First-principles data

r²SCAN run on ordered CeIr2Ge0.5Si1.5 in P-4m2 finished: unit cell volume = 173.1 Å³, number of atoms in the cell = 10
PET-OMat-S (machine-learned potential) run on SnGaMn in I4/mmm finished: unit cell volume (12 atoms) = 213.9 Å³
r²SCAN run on TaWRuC in P-6m2 finished: unit cell volume = 106.4 Å³, number of atoms in the cell = 8
MACE-MPA-0 (machine-learned potential) run on Mg2ZnCdW4O16 in C2 finished: unit cell volume = 576.1 Å³, number of atoms in the cell = 48
HISS run on PtPdRu2O8 in Immm finished: unit cell volume = 246.1 Å³, number of formula units Z = 2
r²SCAN+rVV10 run on Ir7Ag in Fm-3m finished: unit cell volume = 459.4 Å³, number of atoms in the cell = 32, volume per atom = 14.36 Å³
GGA-PBEsol run on Si7C in Pmm2 finished: unit cell volume = 137.1 Å³, number of atoms in the cell = 8
AM05 run on Ga2AlNP2 in Imm2 finished: unit cell volume (Z = 2) = 202.6 Å³, volume per atom = 16.88 Å³
r²SCAN+rVV10 run on SnNaAs in P63mc finished: unit cell volume (6 atoms) = 160.5 Å³, volume per atom = 26.74 Å³
rVV10 run on ZrTaS4 in P-6m2 finished: unit cell volume = 128.9 Å³, number of formula units Z = 1
PET-OMat-S (machine-learned potential) run on Tb2B2C3 in Cmmm finished: unit cell volume (Z = 2) = 166.1 Å³
vdW-DF run on HgGeN2 in P-6m2 finished: unit cell volume (Z = 1) = 73.69 Å³
PET-OMat-S (machine-learned potential) run on antiperovskite TlTi3N finished: unit cell volume (Z = 1) = 74.85 Å³
BEEF-vdW run on HfTe2 in P-3m1 finished: unit cell volume = 96.90 Å³, number of atoms in the cell = 3, volume per atom = 32.30 Å³
rev-vdW-DF2 run on Mo4S5SeTe2 in P3m1 finished: unit cell volume (12 atoms) = 238.1 Å³
DFT-LDA run on NiRu in R-3m finished: unit cell volume (hexagonal axes, Z = 3) = 70.71 Å³, volume per atom = 11.79 Å³
r²SCAN run on VInO4 in I41/amd finished: unit cell volume = 293.3 Å³, number of formula units Z = 4
r²SCAN run on Ir2EuB in Fd-3m finished: unit cell volume = 1073 Å³, number of formula units Z = 16
GGA-PBEsol run on LuLaSi2O7 in C2 finished: unit cell volume (22 atoms) = 293.6 Å³, volume per atom = 13.34 Å³
r²SCAN run on RuMnZr2 in P4/mmm finished: unit cell volume (Z = 1) = 70.40 Å³
r²SCAN run on ordered Mg0.25Cd0.75O in Amm2 finished: unit cell volume (16 atoms) = 253.8 Å³
GGA-PBE run on ordered Hg0.5Zn0.5S0.5Se0.5 in R3m finished: unit cell volume (hexagonal axes, 12 atoms) = 301.9 Å³
r²SCAN run on Ba3MoO6 in R-3 finished: unit cell volume (hexagonal axes) = 1103 Å³, number of formula units Z = 6, volume per atom = 18.39 Å³
MACE-MPA-0 (machine-learned potential) run on Ir3GaB in R-3m finished: unit cell volume (hexagonal axes, 30 atoms) = 415.6 Å³